Within vdW-DF2, Fe$_2$Co in P-3m1 (ε$_{biax}$ = +2.4% in the (0001) plane) is found to have a net moment of 2.30 μB/atom.